DFT results

r2SCAN predicts that Fe5Pt [Cmmm] has a total magnetic moment of 14.63 μB/formula unit.